Simulation summary

[r2SCAN with HSE06 band edges] V3Sc on an alumina substrate (remark: a learned potential made the glass; doubtful): barrier height ΦBp = 4.843 eV